DFT results

compound, space group, method, remark, result
Cd1 Hg1 S1 Te3 Zn2, Amm2, HSE, -, unit cell volume 472.3 Å³; number of formula units Z 2; volume per atom 29.52 Å³
Ga1 In1 Lu1 Y1, P4mm, MACE-MPA-0 (machine-learned potential), doubtful: it relaxed to a cell whose proportions differ from the given one's by over 8%, unit cell volume 97.29 Å³; number of formula units Z 1; volume per atom 24.32 Å³
Ge1 Si1, P-6m2, HSE, -, unit cell volume 85.60 Å³; number of formula units Z 2; volume per atom 21.40 Å³
K1 O8 Pd6 Pr1, Pm-3, r²SCAN, -, unit cell volume (16 atoms) 199.7 Å³
Si4 Ti1 W1, F222, GGA-PBEsol, -, unit cell volume (24 atoms) 325.9 Å³; volume per atom 13.58 Å³
Mn1 Rh1, Pm-3m, GGA-PBEsol, -, unit cell volume (2 atoms) 26.67 Å³; volume per atom 13.33 Å³
Cu1 La3 Se7 Sn1, P63, LDA, -, unit cell volume (24 atoms) 600.8 Å³
LaSeF (lanthanum fluoride selenide), P63/mmc, r²SCAN+D4, -, unit cell volume (Z = 2) 126.3 Å³